Simulation summary

Q: What does DFT (r2SCAN) give for Ru2Ir (Pnma)?
A: The N(EF) including spin-orbit coupling is 0.76 per eV per atom and the atomisation energy per atom including spin-orbit effects is 6.26 eV atom⁻¹.

Q: What does DFT (r2SCAN) give for Pd6Pt12Rh (R-3, No. 148)?
A: The N(EF) including spin-orbit coupling is 1.39 per eV per atom.

Q: What does DFT (r2SCAN) give for FeInUS3 (Cmcm)?
A: The N(EF) including spin-orbit coupling is 0.44 per eV per atom.

Task: estimate the DFT (r2SCAN) result for Fe3GaPt12 (P4/mmm, No. 123).
Answer: N(EF) including spin-orbit coupling 0.72 per eV per atom

Task: estimate the DFT (r2SCAN) result for Rh2Ir3Pt2 (Cmmm).
Answer: N(EF) including spin-orbit coupling 1.14 per eV per atom and atomisation energy per atom including spin-orbit effects 5.67 eV atom⁻¹

Q: What does DFT (r2SCAN) give for Cu3La2Sn6 (I4mm, No. 107)?
A: The N(EF) including spin-orbit coupling is 0.33 per eV per atom.

Task: estimate the DFT (r2SCAN) result for B7ReY3 (Cmcm, No. 63).
Answer: N(EF) including spin-orbit coupling 0.30 per eV per atom

Task: estimate the r2SCAN+rVV10 result for S6TiTl2U2 (C2/m, No. 12).
Answer: N(EF) including spin-orbit coupling 0.36 per eV per atom

Task: estimate the DFT (r2SCAN) result for Mo3V4W (Pmmm, No. 47).
Answer: N(EF) including spin-orbit coupling 0.65 per eV per atom

Q: What does DFT (r2SCAN) give for Sc2Ru3Sn5 (I-43m)?
A: The N(EF) including spin-orbit coupling is 0.46 per eV per atom.

Q: What does r2SCAN+rVV10 give for AgClI (C2/m, No. 12)?
A: The N(EF) including spin-orbit coupling is 0.21 per eV per atom.

Q: What does DFT (r2SCAN) give for Ir6MnW5 (Immm, No. 71)?
A: The N(EF) including spin-orbit coupling is 0.45 per eV per atom and the atomisation energy per atom including spin-orbit effects is 6.90 eV atom⁻¹.

Task: estimate the DFT (r2SCAN) result for Ru5TaTi6 (Immm, No. 71).
Answer: N(EF) including spin-orbit coupling 0.66 per eV per atom and atomisation energy per atom including spin-orbit effects 6.13 eV atom⁻¹

Q: What does DFT (r2SCAN) give for Cu3Mn2Sb4 (P63/mmc, No. 194)?
A: The N(EF) including spin-orbit coupling is 0.27 per eV per atom.

Q: What does DFT (r2SCAN) give for PtTa3V8 (R3m, No. 160)?
A: The N(EF) including spin-orbit coupling is 0.87 per eV per atom and the atomisation energy per atom including spin-orbit effects is 5.58 eV atom⁻¹.

Task: estimate the DFT (r2SCAN) result for Ga5Ti6W (C2/m, No. 12).
Answer: N(EF) including spin-orbit coupling 0.74 per eV per atom

Q: What does r2SCAN+rVV10 give for La6P2STe3 (C2/m, No. 12)?
A: The N(EF) including spin-orbit coupling is 0.41 per eV per atom.

Q: What does DFT (r2SCAN) give for AlAs2Ni7Sb2 (I4/mmm, No. 139)?
A: The N(EF) including spin-orbit coupling is 0.33 per eV per atom.

Task: estimate the DFT (r2SCAN) result for HfN6Sc2Zr3 (C2/m, No. 12).
Answer: N(EF) including spin-orbit coupling 0.26 per eV per atom and atomisation energy per atom including spin-orbit effects 7.01 eV atom⁻¹

Q: What does DFT (r2SCAN) give for YFeSb2 (P4/nmm)?
A: The N(EF) including spin-orbit coupling is 0.35 per eV per atom.

Task: estimate the DFT (r2SCAN) result for Ta14AuS2 (R-3).
Answer: N(EF) including spin-orbit coupling 0.68 per eV per atom

Task: estimate the r2SCAN+rVV10 result for RuTa3Se8 (Imm2).
Answer: N(EF) including spin-orbit coupling 0.21 per eV per atom

Task: estimate the DFT (r2SCAN) result for GaIn3Sn3 (P-1, No. 2).
Answer: N(EF) including spin-orbit coupling 0.47 per eV per atom

Task: estimate the DFT (r2SCAN) result for Cr5Rh6Sb (C2/m, No. 12).
Answer: N(EF) including spin-orbit coupling 0.73 per eV per atom

Task: estimate the DFT (r2SCAN) result for IrV (Cmcm, No. 63).
Answer: N(EF) including spin-orbit coupling 0.36 per eV per atom and atomisation energy per atom including spin-orbit effects 6.10 eV atom⁻¹

Q: What does DFT (r2SCAN) give for C2SnZr3 (P63/mmc, No. 194)?
A: The N(EF) including spin-orbit coupling is 0.28 per eV per atom.

Task: estimate the DFT (r2SCAN) result for Co2Sc2Ta (Immm, No. 71).
Answer: N(EF) including spin-orbit coupling 0.61 per eV per atom and atomisation energy per atom including spin-orbit effects 5.08 eV atom⁻¹

Q: What does r2SCAN+rVV10 give for Sc3AsTe3 (P63/m)?
A: The N(EF) including spin-orbit coupling is 0.06 per eV per atom.

Q: What does DFT (r2SCAN) give for AuCu2Zn2 (C2/m, No. 12)?
A: The N(EF) including spin-orbit coupling is 0.23 per eV per atom.

Q: What does DFT (r2SCAN) give for Mg2Pt2Al (Immm)?
A: The N(EF) including spin-orbit coupling is 0.30 per eV per atom and the atomisation energy per atom including spin-orbit effects is 4.35 eV atom⁻¹.

Task: estimate the DFT (r2SCAN) result for Fe5Ga3Sn2 (Cmcm, No. 63).
Answer: N(EF) including spin-orbit coupling 0.48 per eV per atom

Task: estimate the DFT (r2SCAN) result for Ir3La8Pt2 (P-1, No. 2).
Answer: N(EF) including spin-orbit coupling 0.74 per eV per atom and atomisation energy per atom including spin-orbit effects 5.43 eV atom⁻¹